First-principles data

PBEsol+DMFT predicts that vanadium selenide (VSe) (Pnma, No. 62) has an electronic specific-heat coefficient γ of 3.720 mJ/(mol K²).

PBEsol+DMFT predicts that intermetallic MoMnNi2 (I4/mmm, No. 139) has an electronic specific-heat coefficient γ of 45.36 mJ/(mol K²).

r2SCAN meta-GGA predicts that A15 V3Au (Pm-3n) has a S_vib(50 K) of 10.0 J/(mol K), a S_vib(100 K) of 38.0 J/(mol K), a S_vib(200 K) of 89.6 J/(mol K), a S_vib(298 K) of 125.2 J/(mol K), a S_vib(600 K) of 192.8 J/(mol K) and a S_vib(1000 K) of 243.2 J/(mol K).

PBEsol+DMFT gives intermetallic Sc2Ru3Co (R-3m, No. 166) (+2% uniaxial strain along [0001], other dimensions held) an electronic specific-heat coefficient γ of 16.470 mJ/(mol K²).

r2SCAN meta-GGA gives A15 AlV3 a heat capacity at constant volume (50 K) of 14.4 J/(mol K), a heat capacity at constant volume (100 K) of 48.4 J/(mol K), a heat capacity at constant volume (200 K) of 80.0 J/(mol K), a heat capacity at constant volume (298 K) of 90.0 J/(mol K), a heat capacity at constant volume (600 K) of 97.2 J/(mol K) and a heat capacity at constant volume (1000 K) of 98.8 J/(mol K).

r2SCAN meta-GGA gives calcium palladium boride (Ca2Pd6B) (P4/mmm, No. 123) an E_hull of 64 meV atom⁻¹, an atomisation energy per atom of 4.52 eV per atom, a density of states at the Fermi level of 0.20 per eV per atom, a bare linear specific-heat coefficient γ_b of 4.32 mJ/(mol K²) and a crystal density of 8.36 g/cm^3.

r2SCAN meta-GGA predicts that intermetallic Mn2VGa (P4/mmm, No. 123) has an E_hull of 21 meV atom⁻¹, an atomisation energy per atom of 3.78 eV per atom, a density of states at the Fermi level of 0.30 per eV per atom, a bare linear specific-heat coefficient γ_b of 2.84 mJ/(mol K²) and a crystal density of 6.91 g/cm^3.

PBEsol+DMFT predicts that intermetallic Ru3CoAgAl4 (Fmm2, No. 42) (+2.4% biaxial strain in the (001) plane) has an electronic specific-heat coefficient γ of 47.115 mJ/(mol K²).

PBEsol+DMFT predicts that intermetallic TaV2Ni6Zn3 (Cmmm, No. 65) has an electronic specific-heat coefficient γ of 23.88 mJ/(mol K²).

r2SCAN meta-GGA gives intermetallic Ba2Pd (Pnnm, No. 58) an E_hull of 0.0 meV atom⁻¹, an atomisation energy per atom of 3.18 eV per atom, a density of states at the Fermi level of 0.33 per eV per atom, a bare linear specific-heat coefficient γ_b of 2.37 mJ/(mol K²) and a crystal density of 4.69 g/cm^3.

r2SCAN meta-GGA gives intermetallic NbVMn (Amm2, No. 38) an E_hull of 82 meV atom⁻¹, an atomisation energy per atom of 4.84 eV per atom, a density of states at the Fermi level of 0.79 per eV per atom, a bare linear specific-heat coefficient γ_b of 5.61 mJ/(mol K²) and a crystal density of 7.54 g/cm^3.

r2SCAN+rVV10 gives thorium gallium telluride (Th2Ga2Te) (R-3m, No. 166) an E_hull of 0.0 meV atom⁻¹, an atomisation energy per atom of 5.22 eV per atom, a density of states at the Fermi level of 0.44 per eV per atom, a bare linear specific-heat coefficient γ_b of 5.20 mJ/(mol K²), a crystal density of 9.39 g/cm^3 and a DFT+SOC formation energy of -0.967 eV per atom.

r2SCAN meta-GGA gives Ca2MgZn3Si4 (P-4m2) an E_hull of 64 meV atom⁻¹, an atomisation energy per atom of 3.20 eV per atom, a density of states at the Fermi level of 0.19 per eV per atom, a bare linear specific-heat coefficient γ_b of 4.5 mJ/(mol K²) and a crystal density of 3.67 g/cm^3.

r2SCAN meta-GGA gives strontium gallium tin oxide (SrGa2SnO6) (R-3, No. 148) a S_vib(50 K) of 13 J/(mol K), a S_vib(100 K) of 48 J/(mol K), a S_vib(200 K) of 125 J/(mol K), a S_vib(298 K) of 194 J/(mol K), a S_vib(600 K) of 344 J/(mol K) and a S_vib(1000 K) of 466 J/(mol K).

r2SCAN meta-GGA predicts that intermetallic Hf6CoBi2 (P-62m, No. 189) has an E_hull of 0.0 meV atom⁻¹, an atomisation energy per atom of 5.54 eV per atom, a density of states at the Fermi level of 0.55 per eV per atom, a bare linear specific-heat coefficient γ_b of 11.79 mJ/(mol K²), a crystal density of 13.45 g/cm^3 and a DFT+SOC formation energy of -0.255 eV per atom.

r2SCAN meta-GGA gives intermetallic MgZnAl (Imma, No. 74) an E_hull of 31 meV atom⁻¹, an atomisation energy per atom of 2.32 eV per atom, a density of states at the Fermi level of 0.36 per eV per atom, a bare linear specific-heat coefficient γ_b of 2.55 mJ/(mol K²) and a crystal density of 3.74 g/cm^3.

PBEsol+DMFT predicts that intermetallic Ti3Pd4In2(10-10) surface (P-3m1, No. 164) (3.8 Å film) has an electronic specific-heat coefficient γ of 70.128 mJ/(mol K²).

r2SCAN+rVV10 gives yttrium selenide (Y2Se3) (Fddd, No. 70) a heat capacity at constant volume (50 K) of 43.5 J/(mol K), a heat capacity at constant volume (100 K) of 88.5 J/(mol K), a heat capacity at constant volume (200 K) of 113.5 J/(mol K), a heat capacity at constant volume (298 K) of 119.5 J/(mol K), a heat capacity at constant volume (600 K) of 123.5 J/(mol K) and a heat capacity at constant volume (1000 K) of 124.0 J/(mol K).

r2SCAN meta-GGA gives intermetallic Ca2Ag5Zn (Cmcm, No. 63) an E_hull of 64 meV atom⁻¹, an atomisation energy per atom of 2.68 eV per atom, a density of states at the Fermi level of 0.36 per eV per atom, a bare linear specific-heat coefficient γ_b of 6.80 mJ/(mol K²) and a crystal density of 6.48 g/cm^3.

r2SCAN meta-GGA gives CaAu6Zn4 (P-6m2) an E_hull of 42 meV atom⁻¹, an atomisation energy per atom of 2.95 eV per atom, a density of states at the Fermi level of 0.35 per eV per atom, a bare linear specific-heat coefficient γ_b of 9.2 mJ/(mol K²), a crystal density of 12.49 g/cm^3 and a DFT+SOC formation energy of -0.364 eV per atom.

r2SCAN meta-GGA predicts that manganese nickel silicide (MnNi9Si2) (P4/mmm, No. 123) has an E_hull of 17 meV atom⁻¹, an atomisation energy per atom of 4.88 eV per atom, a density of states at the Fermi level of 0.64 per eV per atom, a bare linear specific-heat coefficient γ_b of 18.1 mJ/(mol K²) and a crystal density of 8.29 g/cm^3.

r2SCAN, quasi-harmonic to first order, at constant pressure, with the electrons' part, if any predicts that intermetallic NiAl3 (Pnma, No. 62) has a C_p(300 K) from r2SCAN of 90.4 J/(mol K).

r2SCAN+rVV10 predicts that thallium platinum iodide (Tl2PtI5) (Fmmm, No. 69) has an E_hull of 111 meV atom⁻¹, an atomisation energy per atom of 2.62 eV per atom, a density of states at the Fermi level of 0.06 per eV per atom, a bare linear specific-heat coefficient γ_b of 1.20 mJ/(mol K²), a crystal density of 6.56 g/cm^3 and a DFT+SOC formation energy of -0.310 eV per atom.

r2SCAN+U+rVV10 gives potassium manganese chloride (K2Mn3Cl8) (C2/m, No. 12) a heat capacity at constant volume (50 K) of 110 J/(mol K), a heat capacity at constant volume (100 K) of 221 J/(mol K), a heat capacity at constant volume (200 K) of 290 J/(mol K), a heat capacity at constant volume (298 K) of 308 J/(mol K), a heat capacity at constant volume (600 K) of 320 J/(mol K) and a heat capacity at constant volume (1000 K) of 322 J/(mol K).

PBEsol+DMFT gives hafnium niobium carbide (HfNbC2) (R-3m, No. 166) (+1% biaxial strain in the (11-20) plane) an electronic specific-heat coefficient γ of 3.292 mJ/(mol K²).

PET-MAD, harmonic, at constant volume, on a structure that the potential relaxed and DFT didn't predicts that magnesium nickel phosphide (Mg2NiP2) (Immm, No. 71) has a harmonic heat capacity at 298 K by a learned potential of 110.5 J/(mol K).

r2SCAN meta-GGA gives barium rhodium phosphide (BaRh12P6) (R-3m, No. 166) an E_hull of 77 meV atom⁻¹, an atomisation energy per atom of 5.38 eV per atom, a density of states at the Fermi level of 0.54 per eV per atom, a bare linear specific-heat coefficient γ_b of 23.9 mJ/(mol K²) and a crystal density of 8.82 g/cm^3.

PBEsol+DMFT gives tantalum cobalt boride (TaCo2B2) (I4/mmm, No. 139) (-2.25% biaxial strain in the (110) plane) an electronic specific-heat coefficient γ of 6.585 mJ/(mol K²).

PET-OMAD-S (machine-learned potential) gives MgCu2SiS2Se2 (Fmm2) a minimum optical phonon frequency ω_min at the Γ point (imaginary modes negative) of 58.31 cm⁻¹, an average linear thermal expansion coefficient at 300 K of 7.244 10⁻⁶/K, a mode-averaged Grüneisen parameter at T = 300 K of 0.830, a C_p(300 K) of 180.40 J/(mol K) and a standard entropy at 298.15 K of 250.40 J/(mol K).

r2SCAN meta-GGA gives intermetallic Sr5Au2 (C2/c, No. 15) an E_hull of 0.0 meV atom⁻¹, an atomisation energy per atom of 2.77 eV per atom, a density of states at the Fermi level of 0.82 per eV per atom, a bare linear specific-heat coefficient γ_b of 13.51 mJ/(mol K²), a crystal density of 5.03 g/cm^3 and a DFT+SOC formation energy of -0.519 eV per atom.

r2SCAN meta-GGA gives G-phase Al16Ni7Ti6 an E_hull of 0.0 meV atom⁻¹, an atomisation energy per atom of 4.68 eV per atom, a density of states at the Fermi level of 0.35 per eV per atom, a bare linear specific-heat coefficient γ_b of 24.1 mJ/(mol K²) and a crystal density of 4.64 g/cm^3.

PBEsol+DMFT predicts that vanadium indium nitride (V7InN2) (P4/mmm, No. 123) has an electronic specific-heat coefficient γ of 35.34 mJ/(mol K²).